Simulation summary

| Crystal | Symmetry | Functional | Result |
|---|---|---|---|
| InGa2B2P5 | R3m | PBEsol | volume of the unit cell (hexagonal axes, Z = 3) 523.3 Å³ |
| W5TaAl2 | P-4m2 | HSE06 | volume of the unit cell 124.4 Å³; number of atoms in the cell 8 |
| HfIr3 | Pm-3m | optB88-vdW | volume of the unit cell 62.61 Å³; number of formula units Z 1 |
| AgAl3As2Se2 | P-4m2 | PET-OMat-S (machine-learned potential) | volume of the unit cell (Z = 1) 195.7 Å³ |
| Ba4TiTe2O12 | R-3m | r2SCAN | volume of the unit cell (hexagonal axes) 909.1 Å³; number of atoms in the cell 57 |
| wurtzite ZnO | - | LDA | volume of the unit cell 45.75 Å³; number of formula units Z 2 |
| Ir2Si | Pnma | N12 | volume of the unit cell (12 atoms) 161.1 Å³ |
| MgCdZn2O4 | P-42m | PBE | volume of the unit cell 106.4 Å³; number of formula units Z 1; volume per atom 13.31 Å³ |
| CaInCo2Al8 | Cmmm | MACE-MPA-0 (machine-learned potential) | volume of the unit cell (Z = 2) 437.7 Å³; volume per atom 18.24 Å³ |
| CaMg3Te4 | P-3m1 | r2SCAN+rVV10 | volume of the unit cell (Z = 2) 545.4 Å³ |
| ZnInGaP4H4 | I-4 | HSE06 | volume of the unit cell (Z = 2) 391.2 Å³ |
| KAg2SbSe4 | I-42m | r2SCAN | volume of the unit cell (Z = 2) 462.4 Å³; volume per atom 28.90 Å³ |
| In2GaSbAs2 | P3m1 | PBEsol | volume of the unit cell 172.3 Å³; number of atoms in the cell 6 |
| Sr2ZrMnO6 | P4/mmm | CHGNet 0.3.0 (machine-learned potential) | volume of the unit cell 133.3 Å³; number of formula units Z 1; volume per atom 13.33 Å³ |
| CaN6 | P21/m | r2SCAN | volume of the unit cell (Z = 2) 182.2 Å³ |
| BaSrSn | F-43m | PET-OMAD-S (machine-learned potential) | volume of the unit cell 532.2 Å³; number of formula units Z 4; volume per atom 44.35 Å³ |
| SrGa4 | I4/mmm | PBEsol | volume of the unit cell (10 atoms) 205.2 Å³ |
| Mo4WRu | P4/mmm | r2SCAN | volume of the unit cell 92.42 Å³; number of atoms in the cell 6 |
| TiPt5P | P4/mmm | PET-OMat-S (machine-learned potential) | volume of the unit cell (7 atoms) 108.2 Å³; volume per atom 15.46 Å³ |
| YSb3Te6 | P21/m | r2SCAN+rVV10 | volume of the unit cell (Z = 2) 666.0 Å³ |
| Sr2AuO2I | R-3m | MACE-MPA-0 (machine-learned potential) | volume of the unit cell (hexagonal axes, 18 atoms) 460.4 Å³ |
| C5H4ClNO2 | P21/c | r2SCAN+rVV10 | volume of the unit cell (Z = 4) 559.0 Å³ |
| Ta2Ag3Pd | Pm | r2SCAN | volume of the unit cell 100.1 Å³; number of atoms in the cell 6 |
| hexagonal LiO | - | PET-OMat-S+D3(BJ) (machine-learned potential) | volume of the unit cell (8 atoms) 62.62 Å³ |